Crystal; Symmetry; System; Method; E_g used (HSE06+SOC) [eV]
Zn₃As₂Se₆; I4̄3m; temperature: 900, bands: hse06, carriers: electrons, doping: 19; r²SCAN's bands fitted to HSE06's (with spin-orbit coupling); 2.57